First-principles data

Within DFT (r2SCAN), CaPd4 (I4/m) is found to have an E_above_hull of 58 meV/atom, an energy of cohesion of 4.10 eV/atom, a total density of states (TDOS) at E_F of 0.37 per eV per atom, an unenhanced Sommerfeld coefficient γ of 4.40 mJ/(mol K²) and a density of 9.27 g/cm^3.
Ca2Sc2Si2O (I4/mmm) was studied in DFT (r2SCAN), where its E_above_hull equals 0.0 meV/atom, its energy of cohesion equals 4.98 eV/atom, its total density of states (TDOS) at E_F equals 0.09 per eV per atom, its unenhanced Sommerfeld coefficient γ equals 1.54 mJ/(mol K²) and its density equals 2.81 g/cm^3.
Within DFT (r2SCAN), Y2RhSb (P21/m) is found to have an E_above_hull of 64 meV/atom, an energy of cohesion of 5.13 eV/atom, a total density of states (TDOS) at E_F of 0.20 per eV per atom, an unenhanced Sommerfeld coefficient γ of 1.88 mJ/(mol K²), a density of 6.80 g/cm^3 and a heat of formation with spin-orbit effects included of -1.072 eV/atom.
Within DFT (r2SCAN), HfV3C2As2 (P3m1) is found to have an E_above_hull of 53 meV/atom, an energy of cohesion of 5.88 eV/atom, a total density of states (TDOS) at E_F of 0.31 per eV per atom, an unenhanced Sommerfeld coefficient γ of 5.76 mJ/(mol K²), a density of 8.24 g/cm^3 and a heat of formation with spin-orbit effects included of -0.709 eV/atom.